DFT results

| Formula | Space group | Method | Result |
|---|---|---|---|
| Ir2Nb3Zr3 | Pmm2, #25 | r2SCAN meta-GGA | conventional cell volume 146.3 Å³; number of formula units Z 1; volume per atom 18.28 Å³ |
| CaAg2F4 | Cmmm | r2SCAN meta-GGA | conventional cell volume 239.4 Å³; number of atoms in the cell 14 |
| NiNb2Sb | P21/m, #11 | r2SCAN meta-GGA | conventional cell volume 138.4 Å³; number of formula units Z 2; volume per atom 17.30 Å³ |
| TlMnSbSe3 | P21/m | r2SCAN+rVV10 | conventional cell volume 343.4 Å³; number of formula units Z 2 |